| Crystal | Space group | Functional | Unit cell volume [Å³] | Number of formula units Z |
|---|---|---|---|---|
| MgCdP₈ | P1̄ | r2SCAN | 202.0 | 1 |